First-principles data

Compound; Space group; Method; Remark; Result
Pd-Cu compound PdCu3; No. 194; DFT (PBEsol); -; formation enthalpy -0.08 eV per atom
Ba-Sr-Ni compound Ba8Sr6Ni; No. 148; DFT (r2SCAN); metallic, and in good metals electrons carry most of the heat; "ratio of bulk to shear moduli (K/G) 2.01; longitudinal sound velocity v_L 2.34 km/s; transverse speed of sound 1.28 km/s; Debye sound velocity v_D 1.43 km/s; Debye characteristic temperature 109 K; minimum phonon thermal conductivity 0.18 W/(m K)"